Computed values

rhombohedral SrBaO2 (R-3m, rhombohedral) by vdW-DF3-opt2 -> unit cell volume (hexagonal axes, 12 atoms) 227.5 Å³, volume per atom 18.96 Å³
monoclinic Cd3Mg2SeTe4 (Cm, monoclinic) by PET-MAD-S 1.6 (machine-learned potential) -> unit-cell volume 663.4 Å³, number of atoms in the cell 20, volume per atom 33.17 Å³
tetragonal AlPt2Ti2Sb (I-42d, tetragonal) by PET-OMat-S (machine-learned potential) -> conventional cell volume (Z = 4) 458.2 Å³
CaAu3B (P4mm) by HSE06 -> unit-cell volume (Z = 1) 89.32 Å³
orthorhombic BiSrLi (Pnma, orthorhombic) by r²SCAN+D4 -> unit cell volume 345.0 Å³, number of formula units Z 4, volume per atom 28.75 Å³
tetragonal Sn2GaAg (P4/mmm, tetragonal) by HSEsol -> unit cell volume 87.15 Å³, number of atoms in the cell 4, volume per atom 21.79 Å³
orthorhombic Mo2WTa3 (Amm2, orthorhombic) by SevenNet-0 (machine-learned potential) -> unit-cell volume (12 atoms) 204.8 Å³
tetragonal In3TiSc2 (P4/mmm, tetragonal) by PBEsol -> unit cell volume (6 atoms) 122.5 Å³
rhombohedral Ga3ZnMo6N2 (R32, rhombohedral) by r2SCAN -> volume of the conventional unit cell (hexagonal axes) 945.4 Å³, number of formula units Z 6
hexagonal ZnKAs (P63/mmc, hexagonal) by optB86b-vdW -> volume of the conventional unit cell 156.2 Å³, number of formula units Z 2, volume per atom 26.03 Å³
trigonal MgZn2O3 (P-3m1, trigonal) by r2SCAN -> conventional cell volume 57.61 Å³, number of formula units Z 1
Pt2WO5 (Pm) by r2SCAN -> conventional cell volume (80 atoms) 1112 Å³
MgNi6P4 (P-6m2) by MACE-MPA-0 (machine-learned potential) -> conventional cell volume 130.8 Å³, number of formula units Z 1
tetragonal HgCd4Se5 (I-4m2, tetragonal) by PBEsol -> unit cell volume 565.5 Å³, number of formula units Z 2
tetragonal Sn4PbSe5 (I4/mmm, tetragonal) by PBEsol -> cell volume V (20 atoms) 533.2 Å³, volume per atom 26.66 Å³
cubic Co4AlNb (F-43m, cubic) by PBEsol -> unit-cell volume 282.6 Å³, number of atoms in the cell 24
KIO3 (Pmn21) by PET-OMat-S (machine-learned potential) -> unit cell volume (Z = 2) 188.6 Å³
K2O (P42/mnm) by ωB97X -> unit cell volume (Z = 2) 155.5 Å³, volume per atom 25.92 Å³
orthorhombic thallium fluoride (Cmcm, orthorhombic) by r²SCAN+rVV10 -> unit cell volume (24 atoms) 492.2 Å³
orthorhombic RuWO4 (Cmmm, orthorhombic) by PET-OMAD-S (machine-learned potential) -> unit cell volume 129.1 Å³, number of formula units Z 2
hexagonal SnGaCr4N2 (P-6m2, hexagonal) by r2SCAN -> cell volume 102.0 Å³, number of atoms in the cell 8
(C4N2Cl4)(Cl2)2 (P-1) by r²SCAN+D4 -> volume of the conventional unit cell 298.1 Å³, number of formula units Z 1
tetragonal Ir2B (P42/mnm, tetragonal) by r2SCAN -> cell volume V (6 atoms) 74.88 Å³, volume per atom 12.48 Å³
trigonal Hf2P2S (P-3m1, trigonal) by r2SCAN -> cell volume (5 atoms) 98.17 Å³